## PbMnSn2Cl8 (P-1)
r2SCAN+U+rVV10 results
hole eff. mass (12° from [11̄0]): 1.3 m_e
m*h (∥ [110]): 1.6 m_e
hole mass 10° off the ab-plane normal: 4.4 m_e

## Cl6 Cr1 Ni1 Rb1 (No. 149)
r2SCAN+U+rVV10 results
mh* (ab plane): 12 m_e
hole eff. mass (c direction): 17 m_e

## Ca4SbTe2I (I4/mmm)
r2SCAN+rVV10 results
mh* (ab plane): 1.3 m_e
hole eff. mass (c direction): 0.34 m_e

## Ca3 N2 (No. 12)
r2SCAN meta-GGA results
b-axis hole effective mass: 1.0 m_e
hole eff. mass (c direction): 1.9 m_e
hole effective mass perpendicular to the bc plane: 12 m_e

## LiCa3P2H (Pnma)
r2SCAN meta-GGA results
b-axis hole effective mass: 0.30 m_e
mh* along a: 7.8 m_e
hole eff. mass (c direction): 8.9 m_e

## Ba2CoF6 (P-1)
r2SCAN+U results
hole eff. mass (7° from [11̄0]): 39 m_e
hole eff. mass (7° from [110]): 50 m_e

## Li3 Np1 Rh2 Se6 (No. 12)
r2SCAN meta-GGA results
b-axis hole effective mass: 2.2 m_e
hole effective mass mh* at 3° from [100]: 2.2 m_e
hole mass 3° off the ab-plane normal: 9.7 m_e

## Ge1 Mn1 Rb2 S4 (No. 70)
r2SCAN+rVV10 results
mh* along a: 15 m_e
b-axis hole effective mass: 24 m_e
hole eff. mass (c direction): 30 m_e

## Na2MgI2Br2 (Cmmm)
r2SCAN+rVV10 results
mh* along a: 0.43 m_e
hole eff. mass (c direction): 2.4 m_e
b-axis hole effective mass: 42 m_e

## Ag1 Li3 Np2 S6 (No. 12)
r2SCAN meta-GGA results
b-axis hole effective mass: 0.38 m_e
hole eff. mass (c direction): 1.2 m_e

## F4 Sn1 Sr1 (No. 123)
r2SCAN meta-GGA results
mh* (ab plane): 3.0 m_e
hole eff. mass (c direction): 2.1 m_e

## C₅H₉LiO₂ (No. 14)
r2SCAN+rVV10 results
b-axis hole effective mass: 18 m_e
hole eff. mass (c direction): 29 m_e

## Ag3 Ce2 K1 S6 (No. 12)
r2SCAN+rVV10 results
effective mass of holes at 22° to the c-axis: 1.3 m_e
b-axis hole effective mass: 1.8 m_e
hole eff. mass (3° from [101]): 2.2 m_e

## Th(SO₄)₂·9H₂O (No. 11)
r2SCAN+rVV10 results
b-axis hole effective mass: 14 m_e
hole effective mass mh* at 11° from [100]: 24 m_e
hole mass 11° off the ab-plane normal: 30 m_e

## Cl12 N1 P2 Ta1 (No. 15)
r2SCAN+rVV10 results
effective mass of holes at 7° to the c-axis: 6.0 m_e
hole effective mass mh* at 7° from the (100) normal: 39 m_e

## C₃₀H₂₂F₁₀N₂O₄ (No. 2)
r2SCAN+rVV10 results
effective mass of holes at 2° to the b-axis: 17 m_e
hole effective mass mh* at 5° from [100]: 28 m_e

## C₁₃H₂₁Cl₂FN₂Pd (No. 2)
r2SCAN+rVV10 results
effective mass of holes at 4° to the b-axis: 3.1 m_e
hole eff. mass (11° from [111]): 21 m_e

## Al1 Cu1 F6 Tl1 (No. 5)
r2SCAN meta-GGA results
b-axis hole effective mass: 20 m_e
hole eff. mass (15° from [101̄]): 29 m_e

## Ba5Cd2As4O2 (C2/m)
r2SCAN+rVV10 results
b-axis hole effective mass: 0.21 m_e
hole effective mass mh* at 18° from the (100) normal: 0.98 m_e
effective mass of holes at 18° to the c-axis: 1.9 m_e

## Zr2ON2 (P1)
r2SCAN meta-GGA results
hole effective mass at 22° from the normal to the ac plane: 3.4 m_e
hole effective mass mh* at 8° from [100]: 4.4 m_e
hole eff. mass (11° from [011̄]): 4.6 m_e

## K3GdSi2O7 (P63/mcm)
r2SCAN meta-GGA results
mh* (ab plane): 1.9 m_e
hole eff. mass (c direction): 16 m_e

## Ag2 Ba2 Ca1 S4 (No. 12)
r2SCAN+rVV10 results
b-axis hole effective mass: 0.35 m_e
hole eff. mass (16° from [101]): 1.6 m_e
hole eff. mass (23° from [101̄]): 4.0 m_e

## At1 Cl2 Y2 (No. 12)
r2SCAN+rVV10 results
b-axis hole effective mass: 6.0 m_e
mh* along a: 7.1 m_e
out-of-plane hole effective mass (⊥ ab): 39 m_e

## SiS2 (Pna21)
r2SCAN meta-GGA results
hole eff. mass (c direction): 0.95 m_e
b-axis hole effective mass: 2.6 m_e
mh* along a: 4.5 m_e